- NbMnCoIr (Pmmm): DFT (r2SCAN) Fermi-level density of states 0.45 per eV per atom
- trigonal Pd₂AgSn₂ (P3̄m1, no. 164): DFT-LDA electronic density of states near the Fermi level (within about 0.2 eV) 0.301 states/eV per atom
- trigonal Mg₄Rh₂Ag₃ (P3̄m1, no. 164): DFT (r2SCAN) worst-axis resistivity scaling figure of merit ρ0 × λ 16.8 ×10⁻¹⁶ Ω m²
- monoclinic Zn₄MnSe₅ (Cm, no. 8): r²SCAN and PBEsol+U elastic stiffness C44 31.8 GPa, elastic stiffness C55 26.6 GPa, elastic stiffness C66 19.7 GPa, elastic stiffness C15 3.3 GPa, elastic stiffness C25 7.5 GPa, elastic stiffness C35 -10.7 GPa
- Cs2LiNpCl6 (Fm-3m): r²SCAN+U electric field gradient asymmetry η at the chlorine nucleus 0.07, absolute value of the nuclear quadrupole coupling constant of chlorine 6.98 MHz, highest ν_NQR(Cl) 3.49 MHz
- orthorhombic CaMg₂Ga₆ (Immm, no. 71): DFT (r2SCAN) Fermi-level density of states 0.26 per eV per atom
- triclinic CsZnBP₂O₈ (P1̄, no. 2): DFT (r2SCAN) n(P 3p) per atom summed over filled states 1.1, DOS-weighted average of E − E_VBM over occupied P 3p states -5.28 eV, n(O 2p) per atom summed over filled states 5.1, DOS-weighted average of E − E_VBM over occupied O 2p states -2.86 eV
- D019 MoRh₃, Mo_Rh + Rh_Mo antisite pair, charge: 0: DFT (r2SCAN) defect formation energy E_form of a closely spaced antisite pair 1.00 eV
- tetragonal ZnGa₂SnN₄ (I4̄2m, no. 121): DFT (PBEsol) (remark: doubtful) low-frequency dielectric constant 12.3
- Mn2Ni3Ga (C2/m), double counting: fixed, bands: r2scan, kelvin: 600: r²SCAN+DMFT at 600 K with a fixed double counting, paramagnetic theoretical paramagnetic-phase band gap from dynamical mean-field theory 0.0 eV, DMFT long-time local moment along one axis in the paramagnetic state, maximum over sites 3.50 Bohr magnetons, largest DMFT instantaneous local moment m_inst along the spin quantisation axis 3.67 Bohr magnetons
- C15 LaRh₂ (Fd3̄m, no. 227), (111)-oriented surface, top layer half a layer of Rh, then La: DFT (r2SCAN) shift of the outer Rh atoms toward the vacuum, relative to the slab midplane -0.09 angstrom
- monoclinic Pb₂UO₂(TeO₃)₃ (P2₁/c, no. 14): DFT (r2SCAN) m*_DOS (electrons) 35 m_0, effective conduction band density of states (300 K) 5.2e+21 cm⁻³, spacing of the two lowest CBs 0.00 eV, mh* 8.1 m_0, mdh* 9.5 m_0, valence band effective density of states Nv at room temperature 7.4e+20 cm⁻³
- orthorhombic MgHf₃Zn₄ (Pmmm, no. 47): DFT (r2SCAN) (remark: metallic, and in good metals electrons carry most of the heat) B/G 2.43, speed of sound (longitudinal) 4.12 km s⁻¹, sound velocity vT (shear mode) 2.12 km s⁻¹, average sound velocity 2.38 km s⁻¹, Debye temperature TD 272 K, minimum lattice contribution to the thermal conductivity 0.69 W/m-K
- monoclinic TaTiGe₂ (P2/m, no. 10): hybrid DFT (HSE06) minimum optical phonon frequency ω_min at the Γ point (imaginary modes negative) 27.42 cm-1
- tetragonal GaAlP₂ (I4̄2d, no. 122), electron transport: HSE06 + SOC Seebeck coefficient (1e+18 cm⁻³ doping, 900 K) -635 μV K⁻¹, Seebeck coefficient (1e+19 cm⁻³ doping, 900 K) -438 μV K⁻¹, Seebeck coefficient (1e+20 cm⁻³ doping, 900 K) -247 μV K⁻¹, Seebeck coefficient (1e+21 cm⁻³ doping, 900 K) -100 μV K⁻¹
- AlGeTe3 (R-3): r²SCAN+rVV10, without spin-orbit coupling, at 300 K DOS effective mass of electrons mde 1.12 m_0, hole density-of-states effective mass 2.90 m_0
- PbBi2HfO6 (R3): hybrid DFT (HSE06) E_f -1.74 eV/atom
- CeRh2P2 (P4/nmm): DFT (r2SCAN) worst-axis resistivity scaling figure of merit ρ0 × λ 29.6 ×10⁻¹⁶ Ω m²
- CuO (R3m), +1.6% biaxial strain in the (0001) plane: PBEsol+DMFT theoretical Eg 3.10 eV
- tetragonal Cu₃Si (I4/mmm, no. 139): DFT (r2SCAN) E_f -0.04 eV/atom [experiment: Cu3Si (phase not stated): formation enthalpy -13.6 kJ/mol, or -0.0352 eV/atom]
- trigonal BaMg₅As₄ (P3̄m1, no. 164), hole self-trapping: DFT (r2SCAN) (remark: no self-trapped carrier was found) trapping energy E_trap 0.00 eV
- tetragonal LiPdH (P4/mmm, no. 123), (110)-oriented surface, 3.9 Å film: DFT (r2SCAN) height difference between the highest and lowest nuclei in the film 2.499 angstrom, min. internuclear distance 1.961 angstrom
- tetragonal Nb₂FeB₂ (P4/mbm, no. 127): DFT (r2SCAN) theoretical Eg 0.00 eV
- monoclinic Ag₂Ga₂GeO₆ (C2/m, no. 12): DFT (r2SCAN) CBM effective mass 0.41 m_0